Computed values

Within DFT-r2SCAN, orthorhombic Mg₄In₂Ga (space group Cmcm) is found to have a permittivity at 633 nm (ε1) of -25 and a permittivity at 633 nm (ε2) of 28. Within DFT-r2SCAN, Sc6BiP2S3 (space group C2/m) is found to have a permittivity at 633 nm (ε1) of 4.8 and a permittivity at 633 nm (ε2) of 7.8. cubic ZrPdCu₄ (space group F4̄3m) was studied in DFT-r2SCAN, where its permittivity at 633 nm (ε1) equals -0.11 and its permittivity at 633 nm (ε2) equals 29. Sc2Pt4AlSi3 (space group P-4m2) was studied in DFT-r2SCAN, where its permittivity at 633 nm (ε1) equals 0.89 and its permittivity at 633 nm (ε2) equals 15. tetragonal Hf₃Pd₁₂Bi (space group P4/mmm) was studied in DFT-r2SCAN, where its permittivity at 633 nm (ε1) equals 18 and its permittivity at 633 nm (ε2) equals 30. orthorhombic ScWMo₂ (space group Imm2) was studied in DFT-r2SCAN, where its permittivity at 633 nm (ε1) equals -2.9 and its permittivity at 633 nm (ε2) equals 31. orthorhombic VW₆Mo (space group Cmmm) was studied in DFT-r2SCAN, where its permittivity at 633 nm (ε1) equals -0.22 and its permittivity at 633 nm (ε2) equals 25. Within DFT-r2SCAN, orthorhombic Sr₂MgPd₂Zn (space group Ibam) is found to have a permittivity at 633 nm (ε1) of -10 and a permittivity at 633 nm (ε2) of 10.